At the r2SCAN+rVV10 level, cubic perovskite BaRuO3 (Pm-3m) shows a total spin moment of 2.18 μB/formula unit.
According to r2SCAN+U, Y2V2O7 (P-1) (remark: the magnetic order is undecided) has a magnetic moment of 2.00 μB per formula unit.
According to r2SCAN, Sb2Te2O11 (C2/c) has a total spin moment of 0.00 μB per formula unit.
According to r2SCAN+rVV10, Li7NbO6 (P1) has a total magnetic moment of 0.00 μB per formula unit.
At the optB86b-vdW+U level, Tl2VCl3F3 (Fmm2) (remark: another spin order may be lower) shows a net magnetic moment of 1.00 μB per formula unit.
At the PBEsol level, Sc2Zn3Ge (R-3m) shows a total magnetic moment per formula unit of 0.00 μB.
According to r2SCAN+rVV10, Na3ErCl6 (P2_1/c) (remark: 4f moments left out) has a magnetic moment per formula unit of 0.00 μB.
According to r2SCAN, PtVS2 (P6_3/mmc) has a magnetic moment of 0.00 μB/formula unit.
According to r2SCAN, TbZr2Co9 (R-3m) (remark: 4f moments left out) has a net magnetic moment per f.u. of 11.41 μB.
According to PBE+U, Mg4GdZn8 (C2/m) has a net magnetic moment per f.u. of 0.00 μB.
According to r2SCAN, YPd2Tl (Fm-3m) has a net magnetic moment of 0.00 μB per formula unit.
According to PBE+U, K2Mn3PdO6 (R-3m) (remark: another spin order may be lower) has a total magnetic moment per formula unit of 9.0 μB.